| crystal | symmetry | functional | result |
|---|---|---|---|
| C12H10O2PbS2 | P21/c | r2SCAN+rVV10 | carbon 2p occupation number per atom 2.8; normalized first moment of the occupied C 2p projected density of states about the VBM -5.52 eV; oxygen 2p occupation number per atom 4.6; normalized first moment of the occupied O 2p projected density of states about the VBM -6.09 eV; sulfur 3p occupation number per atom 4.3; normalized first moment of the occupied S 3p projected density of states about the VBM -2.66 eV |
| Rb2Ca2SbP | P4mm | r2SCAN+rVV10 | phosphorus 3p occupation number per atom 4.9; normalized first moment of the occupied P 3p projected density of states about the VBM -0.63 eV |
| CsK2Pt3P2 | R-3m | r2SCAN+rVV10 | cesium 5p occupation number per atom 5.9; occupied Cs 5p band center relative to the Fermi level -9.48 eV; potassium 3p occupation number per atom 6.0; occupied K 3p band center relative to the Fermi level -14.45 eV; platinum 5d occupation number per atom 9.0; occupied Pt 5d band center relative to the Fermi level -3.04 eV |
| TiSeO3F2 | P21/c | r2SCAN+rVV10 | fluorine 2p occupation number per atom 5.5; normalized first moment of the occupied F 2p projected density of states about the VBM -3.18 eV |